DFT results

## Nb3Ni4O24Sb4Ta (space group P2)
r²SCAN+U results
conventional cell volume: 814.3 Å³
number of formula units Z: 2

## Sr4Ni5Pd3Sn2Ge6 (space group Fmm2)
r²SCAN results
unit cell volume: 1517 Å³
number of formula units Z: 4

## OTh8 (space group Fm-3m)
r²SCAN results
cell volume V: 1058 Å³
number of atoms in the cell: 36

## Ni4In5Sn3 (space group P-43m)
r²SCAN results
cell volume: 234.5 Å³
number of atoms in the cell: 12
volume per atom: 19.54 Å³

## Ba2O6OsPr (space group Fm-3m)
r²SCAN results
conventional cell volume: 630.4 Å³
number of formula units Z: 4
volume per atom: 15.76 Å³

## Ca2RuNbO6 (space group P4/mmm)
SevenNet-l3i5 (machine-learned potential) results
unit cell volume: 128.0 Å³
number of atoms in the cell: 10

## AsLi2Na (space group R3m)
HSE06 results
unit cell volume (hexagonal axes, 12 atoms): 250.5 Å³

## MoSe6W (space group P4mm)
PET-MAD-S 1.6 (machine-learned potential) results
cell volume: 257.4 Å³
number of atoms in the cell: 8

## Cd3S5Zn2 (space group R3m)
SCAN results
unit-cell volume (hexagonal axes, 30 atoms): 683.2 Å³

## HfSiTa (space group P4/mbm)
r²SCAN results
cell volume: 205.4 Å³
number of formula units Z: 4

## BrLu3O4 (space group Cmcm)
r²SCAN results
cell volume V: 518.4 Å³
number of formula units Z: 4

## Cd2HgS2Se (space group P3m1)
PET-OMAD-S (machine-learned potential) results
conventional cell volume (6 atoms): 156.1 Å³
volume per atom: 26.02 Å³

## H8LuNb3 (space group Pm-3m)
PBE results
unit-cell volume: 101.0 Å³
number of formula units Z: 1

## Ge3N8Si2Sn (space group Pm)
rev-vdW-DF2 results
conventional cell volume: 177.5 Å³
number of atoms in the cell: 14

## HfNF (space group R-3m)
r²SCAN+D4 results
conventional cell volume (hexagonal axes): 206.1 Å³
number of atoms in the cell: 18

## LiPt7 (space group Fm-3m)
MACE-MPA-0 (machine-learned potential) results
unit cell volume: 483.3 Å³
number of atoms in the cell: 32

## Ag6S2Se (space group I4/mmm)
HSE06 results
unit cell volume (18 atoms): 373.0 Å³

## Ag2Ga2La3NiSn (space group Amm2)
HSE06 results
cell volume: 420.1 Å³
number of atoms in the cell: 18

## Hf4RhIn (space group P4/mmm)
HSE06 results
conventional cell volume: 122.9 Å³
number of atoms in the cell: 6
volume per atom: 20.49 Å³

## Ruddlesden–Popper bilayer strontium ruthenate (space group I4/mmm)
PET-OMat-S (machine-learned potential) results
cell volume V (Z = 2): 322.2 Å³
volume per atom: 13.43 Å³

## As4CdGeSiZn (space group I-4)
PBEsol results
cell volume: 370.4 Å³
number of atoms in the cell: 16

## barium peroxide (BaO2) (space group Pa-3)
PBEsol results
cell volume: 222.0 Å³
number of atoms in the cell: 12

## In3S6Sc (space group R3)
HSE06 results
cell volume (hexagonal axes, 30 atoms): 657.0 Å³

## GePb (space group P-3m1)
PBE results
conventional cell volume (Z = 2): 122.9 Å³
volume per atom: 30.73 Å³

## Ba2O11Te2V2 (space group P2_1/m)
revPBE results
volume of the unit cell: 612.7 Å³
number of formula units Z: 2
volume per atom: 18.02 Å³

## BrHTl (space group Immm)
PET-OMat-S (machine-learned potential) results
cell volume V (Z = 4): 431.7 Å³
volume per atom: 35.98 Å³

## RhIr7 (space group Fm-3m)
PET-OMat-S (machine-learned potential) results
unit-cell volume (32 atoms): 462.3 Å³

## hexagonal lanthanum oxide (space group P-3m1)
PET-MAD-S 1.6+D3(BJ) (machine-learned potential) results
cell volume (Z = 1): 80.54 Å³

## CeK2MgTe4 (space group P2/m)
r²SCAN+rVV10 results
volume of the conventional unit cell (8 atoms): 275.7 Å³

## AlB2-type zirconium diboride (space group P6/mmm)
LDA results
unit cell volume: 29.70 Å³
number of atoms in the cell: 3

## Ta4Te10Zr (space group R3m)
rVV10 results
cell volume (hexagonal axes, 45 atoms): 1296 Å³

## Cu3ScS3 (space group R-3)
r²SCAN results
unit cell volume (hexagonal axes, 42 atoms): 682.1 Å³